Measurements on Cu2HgSiS4 (Pmn21) find a density of 5.2271 g/cm³ (orthorhombic, X-ray density). According to r2SCAN+rVV10, Cu2HgSiS4 (Pmn21) has a calculated density of 5.30 g cm⁻³, an energy relative to competing phases of -5 meV per atom and a cohesive energy per atom of 3.76 eV per atom.

At the DFT (r2SCAN) level, Ga8CaSr2 (Immm) shows a ΔHf of -0.54 eV per atom.

According to DFT (r2SCAN), Sc4RhIn12 (Im-3m) has a Re(ε) at 633 nm of -2.3 and an ε2 at 633 nm of 23.

At the r2SCAN+rVV10 level, C2H4N12 (P21/c) shows a principal EFG component Vzz at the C site of -0.95 ×10²¹ V/m² and an asymmetry parameter of the electric field gradient at C of 0.34.

At the DFT (r2SCAN) level, ZnRb3Cs3F8 (R-3m) shows a ΔHf of -2.80 eV per atom.

According to r2SCAN+rVV10 with HSE06 band edges, Li(Zn) in In2ZnSe2S2 (P1) (remark: further charges may be stable) has an unpaired-electron count n_unp at a net charge of 0 of 1 and an unpaired-electron count n_unp at a net charge of -1 of 0.00.

According to DFT (r2SCAN), In2ZnAu4Ca (R-3m) has a spectral width of the hyperbolic regime of 0.00 eV and an absorptive part ε2 of the interband dielectric function averaged from 800 to 2500 nm of 39.

According to hybrid DFT (HSE06), SnTiCo2Cu2Se8 (C2/m) (remark: doubtful: the cell and its end members may not have kept one structure) has a mixing energy relative to CuCoSnSe4 and CuCoTiSe4 in the Imma structure of 8.982 meV per atom.